At the r²SCAN+U shifted to the HSE06 gap level, orthorhombic titanium(III) phosphate (TiPO4) [Pnma, orthorhombic] shows a refractive index along the a axis at 589 nm of 1.84, a real part of the refractive index for E ∥ b at 589 nm of 1.77 and a refractive index along the c axis at 589 nm of 1.86.

At the r²SCAN+U shifted to the HSE06 gap level, orthorhombic ordered Sr0.5Ca0.5VO3 [Pmc2_1, orthorhombic] shows a refractive index along the a axis at 589 nm of 2.48, a real part of the refractive index for E ∥ b at 589 nm of 2.88 and a refractive index along the c axis at 589 nm of 2.95.

At the r²SCAN shifted to the HSE06 gap level, monoclinic Nb3Sb3O13 [Cm, monoclinic] shows a RI at 589 nm (13° from the c axis) of 2.10, a RI at 589 nm (vibration direction 47° from a) of 2.15 and a real part of the refractive index for E ∥ b at 589 nm of 2.27.

At the r²SCAN shifted to the HSE06 gap+SOC level, tetragonal Cs3Ca2I2Br5 [I4/mmm, tetragonal] shows an ordinary-ray index of refraction at a wavelength of 589 nm of 1.78 and a refractive index along the c axis at 589 nm of 1.80.

According to r²SCAN shifted to the HSE06 gap, low-temperature monoclinic BaBiO3 [P21/c] has a RI at 589 nm (vibration direction 9° from a) of 1.83, a real part of the refractive index for E ∥ b at 589 nm of 2.00 and a refractive index at 589 nm approximately along c* of 1.90.

According to r²SCAN+rVV10 shifted to the HSE06 gap, hexagonal TlYSeS [P-6m2, hexagonal] has an ordinary-ray index of refraction at a wavelength of 589 nm of 2.81 and a refractive index along the c axis at 589 nm of 2.93.

According to r²SCAN+rVV10 shifted to the HSE06 gap, monoclinic CdSb2O4 [C2/m, monoclinic] has a RI at 589 nm (vibration direction 5° from a) of 2.19, a refractive index at 589 nm approximately along c* of 2.24 and a real part of the refractive index for E ∥ b at 589 nm of 2.35.

According to r²SCAN+U shifted to the HSE06 gap, trigonal Na2UF6 [P-3, trigonal] has an ordinary-ray index of refraction at a wavelength of 589 nm of 1.53 and a refractive index along the c axis at 589 nm of 1.55.

At the r²SCAN+rVV10 shifted to the HSE06 gap level, orthorhombic K2BaCeBr8 [Pmmm, orthorhombic] shows a refractive index along the a axis at 589 nm of 2.44, a real part of the refractive index for E ∥ b at 589 nm of 1.97 and a refractive index along the c axis at 589 nm of 2.61.

At the r²SCAN shifted to the HSE06 gap level, orthorhombic NaCuHfSe2S [Cmcm, orthorhombic] shows a refractive index along the a axis at 589 nm of 3.29, a real part of the refractive index for E ∥ b at 589 nm of 2.91 and a refractive index along the c axis at 589 nm of 3.26.

At the r²SCAN+rVV10 shifted to the HSE06 gap level, triclinic C16H14F2O3S [P1, triclinic] shows a refractive index for 589 nm light polarised at an angle of 33° to the b-axis of 1.72, a RI at 589 nm (51° from the c axis) of 1.80 and a RI at 589 nm (41° from the c axis) of 1.84.

According to r²SCAN+U shifted to the HSE06 gap, monoclinic CeBr2Cl [P2_1/m, monoclinic] has a RI at 589 nm (30° from the c axis) of 1.88, a RI at 589 nm (vibration direction 56° from a) of 1.91 and a real part of the refractive index for E ∥ b at 589 nm of 1.94.

At the r²SCAN+rVV10 shifted to the HSE06 gap level, monoclinic Rb3Bi2UTe6 [C2/m, monoclinic] shows a refractive index at 589 nm normal to the ab plane of 2.84, a RI at 589 nm (vibration direction 43° from a) of 3.12 and a refractive index for 589 nm light polarised at an angle of 43° to the b-axis of 3.14.

According to r²SCAN+U+rVV10 shifted to the HSE06 gap, trigonal CsLiVCl6 [P312, trigonal] has an ordinary-ray index of refraction at a wavelength of 589 nm of 1.92 and a refractive index along the c axis at 589 nm of 1.89.

At the r²SCAN+rVV10 shifted to the HSE06 gap level, SrPuBr6 [R-3] shows an ordinary-ray index of refraction at a wavelength of 589 nm of 2.12 and a refractive index along the c axis at 589 nm of 2.34.

According to r²SCAN shifted to the HSE06 gap, orthorhombic Ba3WN4 [Pbca, orthorhombic] has a refractive index along the a axis at 589 nm of 2.37, a real part of the refractive index for E ∥ b at 589 nm of 2.41 and a refractive index along the c axis at 589 nm of 2.44.

At the r²SCAN+rVV10 shifted to the HSE06 gap level, tetragonal CsK2TaPo4 [I-42m, tetragonal] shows an ordinary-ray index of refraction at a wavelength of 589 nm of 3.04 and a refractive index along the c axis at 589 nm of 2.96.

According to r²SCAN+U shifted to the HSE06 gap, Rb2U3TaO12 [C2/m] has a refractive index at 589 nm normal to the bc plane of 2.01, a real part of the refractive index for E ∥ b at 589 nm of 2.02 and a refractive index along the c axis at 589 nm of 2.02.

At the r²SCAN shifted to the HSE06 gap level, Ba2CrPaS6 [P21/c] shows a RI at 589 nm (23° from the c axis) of 3.12, a real part of the refractive index for E ∥ b at 589 nm of 3.12 and a RI at 589 nm (vibration direction 12° from a) of 3.16.

At the r²SCAN+U shifted to the HSE06 gap level, orthorhombic BaHo2CoO5 [Pnma, orthorhombic] shows a refractive index along the a axis at 589 nm of 2.08, a real part of the refractive index for E ∥ b at 589 nm of 2.04 and a refractive index along the c axis at 589 nm of 2.06.

At the r²SCAN+U shifted to the HSE06 gap level, monoclinic Li2NiMn2TiO8 [C2/m, monoclinic] shows a refractive index at 589 nm normal to the ab plane of 2.24, a refractive index along the a axis at 589 nm of 2.37 and a real part of the refractive index for E ∥ b at 589 nm of 2.41.

According to r²SCAN shifted to the HSE06 gap+SOC, orthorhombic Ba2SrBi6Ta6O27 [Immm, orthorhombic] has a refractive index along the a axis at 589 nm of 2.39, a real part of the refractive index for E ∥ b at 589 nm of 2.39 and a refractive index along the c axis at 589 nm of 2.32.

According to r²SCAN+U shifted to the HSE06 gap, monoclinic SrCr2F6 [C2/m, monoclinic] has a RI at 589 nm (19° from the c axis) of 1.48, a real part of the refractive index for E ∥ b at 589 nm of 1.50 and a RI at 589 nm (vibration direction 15° from a) of 1.50.

At the r²SCAN+rVV10 shifted to the HSE06 gap level, KAg2NbSe4 [Ama2] shows a refractive index along the a axis at 589 nm of 2.74, a real part of the refractive index for E ∥ b at 589 nm of 2.83 and a refractive index along the c axis at 589 nm of 2.81.